Computed values

1. glassy hafnium silicon aluminum oxynitride (Si/(Hf+Si+Al) = 0.19, Al/(Hf+Si+Al) = 0.07, N/(N+O) = 0.48): r2SCAN+rVV10 (remark: a learned potential made the glass) vibrational entropy S_vib at 300 K 2.24 k_B per atom, vibrational zero-point energy 76.9 meV/atom
2. amorphous Ni84P16: r2SCAN meta-GGA (remark: a learned potential made the glass) vibrational entropy S_vib at 300 K 3.54 k_B per atom, vibrational zero-point energy 38.9 meV/atom
3. glassy Ti0.51Nb0.39Si0.1O2.19: r2SCAN+rVV10 (remark: a learned potential made the glass) vibrational entropy S_vib at 300 K 2.14 k_B per atom, vibrational zero-point energy 76.4 meV/atom
4. amorphous Sb29Ge8Se53Te10: r2SCAN+rVV10 (remark: a learned potential made the glass) vibrational entropy S_vib at 300 K 5.36 k_B per atom, vibrational zero-point energy 22.6 meV/atom
5. glassy Si0.56Zr0.23B0.21O1.89: r2SCAN+rVV10 (remark: a learned potential made the glass) vibrational entropy S_vib at 300 K 1.85 k_B per atom, vibrational zero-point energy 100 meV/atom
6. glassy Ag0.17As0.33S0.5: r2SCAN+rVV10 (remark: a learned potential made the glass) vibrational entropy S_vib at 300 K 4.44 k_B per atom, vibrational zero-point energy 33.1 meV/atom
7. glassy Ta0.5Ti0.22Ge0.2Nb0.08O2.29: r2SCAN+rVV10 (remark: a learned potential made the glass) vibrational entropy S_vib at 300 K 2.36 k_B per atom, vibrational zero-point energy 73.9 meV/atom
8. amorphous In84Zn16 oxide: r2SCAN+rVV10 (remark: a learned potential made the glass) vibrational entropy S_vib at 300 K 2.75 k_B per atom, vibrational zero-point energy 59.0 meV/atom
9. amorphous Co39Fe34B22P5: r2SCAN meta-GGA (remark: a learned potential made the glass) vibrational entropy S_vib at 300 K 2.92 k_B per atom, vibrational zero-point energy 51.4 meV/atom
10. melt-quenched amorphous Co–B (75 at.% Co and 25 at.% B): r2SCAN meta-GGA (remark: a learned potential made the glass) vibrational entropy S_vib at 300 K 2.85 k_B per atom, vibrational zero-point energy 51.9 meV/atom
11. glassy Hf0.52Nb0.23Al0.14La0.11O1.99: r2SCAN+rVV10 (remark: a learned potential made the glass) vibrational entropy S_vib at 300 K 2.37 k_B per atom, vibrational zero-point energy 70.0 meV/atom
12. glassy Ge0.14As0.26S0.6: r2SCAN+rVV10 (remark: a learned potential made the glass) vibrational entropy S_vib at 300 K 3.93 k_B per atom, vibrational zero-point energy 39.3 meV/atom
13. glassy Ge0.13Sb0.32Te0.55: r2SCAN+rVV10 (remark: a learned potential made the glass) vibrational entropy S_vib at 300 K 5.92 k_B per atom, vibrational zero-point energy 17.9 meV/atom
14. glassy Ge0.13Se0.56S0.31: r2SCAN+rVV10 (remark: a learned potential made the glass) vibrational entropy S_vib at 300 K 4.67 k_B per atom, vibrational zero-point energy 32.1 meV/atom
15. glassy Si0.69Ti0.13B0.11Al0.07O1.91: r2SCAN+rVV10 (remark: a learned potential made the glass) vibrational entropy S_vib at 300 K 1.76 k_B per atom, vibrational zero-point energy 103 meV/atom
16. glassy boron silicon oxynitride (Si/(B+Si) = 0.5, N/(N+O) = 0.15): r2SCAN+rVV10 (remark: a learned potential made the glass; the cells have voids) vibrational entropy S_vib at 300 K 1.58 k_B per atom, vibrational zero-point energy 118 meV/atom
17. melt-quenched amorphous Co0.68Fe0.18Sc0.05B0.09: r2SCAN meta-GGA (remark: a learned potential made the glass) vibrational entropy S_vib at 300 K 3.42 k_B per atom, vibrational zero-point energy 41.0 meV/atom
18. glassy Ge0.07Sb0.12Se0.81: r2SCAN+rVV10 (remark: a learned potential made the glass) vibrational entropy S_vib at 300 K 5.28 k_B per atom, vibrational zero-point energy 24.4 meV/atom
19. glassy Ga0.51Si0.29W0.2O1.94: r2SCAN+rVV10 (remark: a learned potential made the glass) vibrational entropy S_vib at 300 K 2.25 k_B per atom, vibrational zero-point energy 82.3 meV/atom
20. glassy silicon aluminum calcium oxynitride (Al/(Si+Al+Ca) = 0.23, Ca/(Si+Al+Ca) = 0.17, N/(N+O) = 0.59): r2SCAN+rVV10 (remark: a learned potential made the glass) vibrational entropy S_vib at 300 K 1.54 k_B per atom, vibrational zero-point energy 98.8 meV/atom
21. melt-quenched amorphous W0.7Si0.13B0.17: r2SCAN meta-GGA (remark: a learned potential made the glass) vibrational entropy S_vib at 300 K 3.61 k_B per atom, vibrational zero-point energy 44.0 meV/atom
22. amorphous Si94B6 oxynitride with 35% N: r2SCAN+rVV10 (remark: a learned potential made the glass; the cells have voids) vibrational entropy S_vib at 300 K 1.46 k_B per atom, vibrational zero-point energy 109 meV/atom
23. glassy In0.9Zn0.1Ox: r2SCAN+rVV10 (remark: a learned potential made the glass) vibrational entropy S_vib at 300 K 2.77 k_B per atom, vibrational zero-point energy 59.0 meV/atom
24. amorphous W56N39Si5: r2SCAN meta-GGA (remark: a learned potential made the glass) vibrational entropy S_vib at 300 K 2.98 k_B per atom, vibrational zero-point energy 58.2 meV/atom